Formula; Space group; System; Theory; Remark; Result
TlBiP2S6; P21; -; r²SCAN; -; "E_above_hull 0.0 meV atom⁻¹; atomisation energy per atom 3.32 eV/atom; volumetric mass density 4.44 g/cm³; ΔH_f (incl. SOC) -0.383 eV/atom"
ZnSO4·H2O; C2/c; (011) surface; r²SCAN+rVV10; -; surface energy 0.5 J/m^2
LuGa(BO3)2; R-3; -; r²SCAN with spin–orbit coupling; -; "hole-band spin splitting 0.00 meV; coefficient α of the SOC-induced valence-band spin splitting 0.00 eV Å; CB spin splitting 0.00 meV; conduction-band spin-splitting coefficient α 0.00 eV Å"
Ga4Bi3N; Pm-3m; -; r²SCAN; -; E_f 0.7 eV/atom
Rb2Hg2PdCl8; C2/m; -; r²SCAN and r²SCAN+rVV10; -; "ion-clamped dielectric constant 3.38; ionic contribution to the dielectric constant 4.31; index of refraction (n) 1.84; optical birefringence 0.170; normal-incidence reflectance below the band gap 0.087; high-frequency polarizability α_∞ 36.9 Å³ per formula unit"
Hf2Co2SiGe3; Amm2; -; r²SCAN; -; mean atomic volume 15 Å³ per atom
Na3CeSb2Te6; C2/m; -; r²SCAN+rVV10; -; "density of states effective mass for electrons 8.6 m_e; N_C (300 K) 6.3e+20 cm⁻³; energy of the next same-spin conduction band above the lowest conduction band 0.00 eV; valence-band density-of-states effective mass 21 m_e; effective density of states for holes at T = 300 K 2.4e+21 cm⁻³; valence-band separation E_v1 − E_v2 within the VBM spin channel 0.50 eV"
SrSnTe2; R-3m; temp. 300 K; r²SCAN+rVV10; -; "frequency at 50% cumulative lattice thermal conductivity for 100 nm grains 52 cm-1; frequency at 90% cumulative lattice thermal conductivity for 100 nm grains 89 cm-1"
AgScSnSe3; Pnma; -; r²SCAN+rVV10; -; E_f -0.9 eV/atom
Dy2Ru3Ge5; Ibam; -; r²SCAN; -; "Dy 5d contribution to N(E_F) in states per eV per Dy atom 0.12; Ru 4d contribution to N(E_F) in states per eV per Ru atom 0.21; Ge 4s contribution to N(E_F) in states per eV per Ge atom 0.010; Ge 4p contribution to N(E_F) in states per eV per Ge atom 0.086"
Si2(CN2)N2; Aea2; W_i, assuming phase equilibrium with the bulk decomposition products; r²SCAN with HSE06 band edges; further charges may be stable; "E_f(q = +4, E_F = E_VBM) 2.05 eV; E_f(q = +3, E_F = E_VBM) 1.60 eV; E_f(q = +2, E_F = E_VBM) 1.95 eV; E_f(q = +1, E_F = E_VBM) 3.04 eV; E_f(q = 0, E_F = E_VBM) 4.96 eV; E_f(q = -1, E_F = E_VBM) 9.01 eV"
CeHSe; P63/mmc; -; r²SCAN; -; magnetization M 0.3 μ_B/atom